First-principles data

| Crystal | Space group | Theory | Remark | Result |
|---|---|---|---|---|
| KYZnCl₆ | P312 | r²SCAN | - | conventional cell volume (Z = 1) 260.3 Å³ |
| Ga3AlAsSb3 | P3m1 | MACE-MPA-0 (machine-learned potential) | - | volume of the conventional unit cell 226.9 Å³; number of formula units Z 1 |
| Sr₆CN₂S | P4/mmm | GGA-PBEsol | - | unit-cell volume 245.5 Å³; number of formula units Z 1; volume per atom 24.55 Å³ |
| BaCaSn | P6̄2m | r²SCAN | - | conventional cell volume 344.3 Å³; number of atoms in the cell 9 |
| Sc₂Zr₂Ti₃MnP₄ | Cmm2 | GGA-PBEsol | - | volume of the unit cell 745.0 Å³; number of atoms in the cell 48 |
| rock-salt NaBr | Fm-3m | BLYP | - | cell volume (Z = 4) 229.8 Å³ |
| Pd₃TaTeSe₇ | Pm | r²SCAN+D3(BJ) | - | conventional cell volume (Z = 1) 260.9 Å³; volume per atom 21.74 Å³ |
| altaite (lead telluride) | - | GGA-PBEsol | - | conventional cell volume 266.6 Å³; number of formula units Z 4; volume per atom 33.33 Å³ |
| YRh₂Al₃ | P6/mmm | r²SCAN | - | volume of the conventional unit cell (6 atoms) 101.8 Å³ |
| KDyS2 | R-3m | r²SCAN | - | conventional cell volume (hexagonal axes, Z = 3) 309.0 Å³; volume per atom 25.75 Å³ |
| HfRhCuZn | I4̄m2 | PET-OMat-S (machine-learned potential) | - | cell volume V 121.4 Å³; number of atoms in the cell 8; volume per atom 15.18 Å³ |
| TiNbMoAl | F4̄3m | GGA-PBE | - | unit cell volume 263.5 Å³; number of formula units Z 4 |
| Cs₂CaI₄ | I4/mmm | r²SCAN+rVV10 | - | volume of the unit cell 698.0 Å³; number of atoms in the cell 14 |
| zinc blende ZnTe | - | r²SCAN | - | conventional cell volume (Z = 4) 228.9 Å³ |
| PtS | P42/mmc | GGA-PBEsol | - | unit cell volume (Z = 2) 73.03 Å³; volume per atom 18.26 Å³ |
| A15 V₃Sb | - | HISS | - | unit-cell volume (Z = 2) 114.3 Å³ |
| Y₂Sc₈AlGaN₁₂ | Cm | HSE | - | volume of the conventional unit cell 547.0 Å³; number of atoms in the cell 48 |
| In₃C₅F₅ | P1 | r²SCAN+rVV10 | - | unit cell volume 1477 Å³; number of atoms in the cell 104 |
| Y₄GaAu₃ | Cm | GGA-PBEsol | - | cell volume V 368.0 Å³; number of atoms in the cell 16; volume per atom 23.00 Å³ |
| K₄In₄AsP₃ | P1 | GGA-PBEsol | doubtful: it relaxed to a cell whose proportions differ from the given one's by over 8% | cell volume (12 atoms) 346.7 Å³ |
| In₂Si | I4/mcm | r²SCAN | - | cell volume 274.3 Å³; number of atoms in the cell 12 |
| C₄H₆N₆O₃ | C2/c | rVV10 | - | unit-cell volume (Z = 4) 720.2 Å³ |
| Al₂InB₃Sb₃As₃ | Cm | PET-OMat-S (machine-learned potential) | - | unit cell volume (Z = 2) 528.9 Å³ |
| YRu₃AlSi | P6₃/mmc | MACE-MPA-0 (machine-learned potential) | - | unit cell volume (12 atoms) 198.4 Å³ |